DFT results

Formula & Space group & System & Theory & Remark & Result \\
\hline
MnTe$_{2}$S$_{6}$ & C2/m & (100) slab, top layer S, then Te, from the bulk band edges & r²SCAN+rVV10 & - & surface electron affinity 5.60 eV \\
La2CoFeO6 & Fm-3m & - & HSE06 & - & theoretical smallest valence-to-conduction band separation at the same k-point 3.88 eV \\
Ag$_{6}$SiO$_{4}$(SeO$_{4}$) & I4$_{1}$/amd & Cr$_\text{Ag}$ center, 16f site at (0.2, 0, 0), in equilibrium with the host's decomposition products & r²SCAN with HSE06 band edges & further charges may be stable & ΔE$_{f}$(q = +3) with the Fermi energy at the VBM 4.57 eV; ΔE$_{f}$(q = +1) with the Fermi energy at the VBM 3.62 eV \\
RbNp$_{2}$Cl$_{8}$ & P$\bar{1}$ & - & r²SCAN+rVV10 & - & shortest Np–Cl distance 2.73 angstrom; shortest Rb–Cl distance 3.28 angstrom \\
cubic CaSe(100) on trigonal SrMg$_{2}$As$_{2}$(10$\bar{1}$1) & - & - & r²SCAN+rVV10 & - & work of separation (WoS) 0.727 J m-2; shortest distance across the interface 2.58 angstrom; interface dipole (ID) -0.0624 eV \\
SrCa$_{3}$Au & Pm$\bar{3}$m & - & r2SCAN & - & C$_{abs}$/V of a small sphere in water (400–700 nm) 55 μm²/μm³; C$_{abs}$/V of a small sphere in water (700–1350 nm) 6.9 μm²/μm³ \\
Ba6In2O & P21/c & - & r2SCAN & - & phonon mean free path at 50% cumulative lattice thermal conductivity at room temperature (BTE, r2SCAN) 2.1 nm; r2SCAN BTE 4ph share of heat-carrying phonon scattering at room temperature 22.1 % \\
Hg2Nb2O7 & Fd-3m & - & r2SCAN & - & stiffness coefficient c$_{11}$ 258 GPa; stiffness coefficient c$_{12}$ 122 GPa; stiffness coefficient c$_{44}$ 79.6 GPa \\
hexagonal TaB$_{2}$(10$\bar{1}$1) on tetragonal AgGaS$_{2}$(101) & - & - & r²SCAN+rVV10 & - & shortest distance across the interface 1.88 angstrom; interface dipole (ID) 0.14 eV \\
HfZrSi$_{2}$O$_{8}$ & I$\bar{4}$m2 & - & HSE06 & - & theoretical smallest valence-to-conduction band separation at the same k-point 6.93 eV; bandgap calculated with spin–orbit coupling (SOC) 6.54 eV; theoretical SOC-corrected minimum direct gap 6.93 eV \\
M'-YTaO$_{4}$ & P2/c & excess electron self-trapped as a small polaron & r2SCAN & - & polaron self-trapping energy 0.49 eV; level depth from the CBM (E$_{CBM}$ − E) 1.39 eV; lattice deformation energy 0.90 eV; activation energy for hopping 0.18 eV \\
La2Rh3PtSi4 & P-4m2 & - & r2SCAN & - & 5d orbital population per La atom (occupied states) 2.2; mean energy of the filled lanthanum 5d states measured from the Fermi level -2.81 eV; 4f orbital population per La atom (occupied states) 0.2; mean energy of the filled lanthanum 4f states measured from the Fermi level -2.05 eV; 4d orbital population per Rh atom (occupied states) 8.4; mean energy of the filled rhodium 4d states measured from the Fermi level -3.00 eV \\
Sc$_{3}$ZrO$_{6}$ & P2$_{1}$/m & temp. 600 K & r2SCAN & - & phonon frequency below which 50% of the heat is carried for a grain size of 100 nm 125 cm-1; phonon frequency below which 90% of the heat is carried for a grain size of 100 nm 289 cm-1 \\
Fe3Rh2Pt3 & Immm & - & r2SCAN & - & plasma energy 4.13 eV; rms electron group velocity at E$_{F}$ 3.85 ×10⁵ m/s; ρ$_{0λ}$ product 13.3 ×10⁻¹⁶ Ω m²; smallest intraband plasma frequency 3.67 eV; plasma frequency along the direction where it is highest 4.40 eV; resistivity × MFP along the best axis 11.5 ×10⁻¹⁶ Ω m² \\
Cs3IO5 & Cmcm & O vacancy, site 8g at 0.19 0.75 0.25 & DD-RSH-CAM & further charges may be stable & (2+/+) charge transition level above the VBM 2.26 eV; (2+/+) charge transition level below the CBM 4.31 eV; (+/0) charge transition level above the VBM 3.44 eV; (+/0) charge transition level below the CBM 3.13 eV \\
Ba2In3GaAl4 & P-4m2 & - & r2SCAN & - & shortest In–Al distance 2.76 angstrom; shortest Ga–Al distance 2.77 angstrom; shortest Ba–In distance 3.62 angstrom \\
BaReO4 & I41/a & - & HSE06 & - & largest sphere-integrated Re moment magnitude 0.33 μ_B \\
YCl3 & C2/m & - & HSEsol & - & theoretical VBM–CBM gap 6.29 eV \\
BaBiAuTe3 & P21/m & - & r²SCAN+rVV10 & - & effective mass of electrons along the crystallographic b axis 0.13 m0; effective electron mass at 3° to the a* axis 0.48 m0; effective mass of electrons at an angle of 3° to the crystallographic c axis 2.9 m0 \\
Y$_{6}$C$_{3}$S$_{2}$ & C2/m & - & r2SCAN & - & DOS(E$_{F}$) 0.31 per eV per atom \\
SrAg$_{2}$Se$_{2}$ & P$\bar{3}$m1 & - & r²SCAN+rVV10 & - & formation energy from the elements -1.02 eV per atom \\
Hf$_{4}$Ti$_{2}$SiGe$_{3}$ & Amm2 & +1.2% strain applied along the [100] axis & r2SCAN & - & d$_{max}$ from Ge to its first coordination shell 2.848 angstrom; average transverse strain -0.323 % \\
L21 MgNi$_{2}$Sn & - & - & r2SCAN & - & resistivity–mean free path product 8.2 10⁻¹⁶ Ω m²; product of bulk resistivity and mean free path along the most favourable axis 8.2 10⁻¹⁶ Ω m²; resistivity–mean free path product along the least favorable axis 8.2 10⁻¹⁶ Ω m²; degree of current spin polarization (negative when minority-spin dominated) 0.00 % \\
Ti$_{3}$Rh$_{4}$Ga & Pmma & - & r2SCAN & - & Bader volume averaged over Ti sites 9.3 Å^3; Bader volume averaged over Rh sites 18.7 Å^3; Bader volume averaged over Ga sites 12.6 Å^3 \\